| Crystal | Space group | Theory | Result |
|---|---|---|---|
| Li2MoTe4 | I-42m | r²SCAN+rVV10 | volume of the unit cell (Z = 2) 455.7 Å³ |
| GeTi2 | I4/mmm | DFT (r2SCAN) | volume of the unit cell (Z = 4) 195.4 Å³; volume per atom 16.28 Å³ |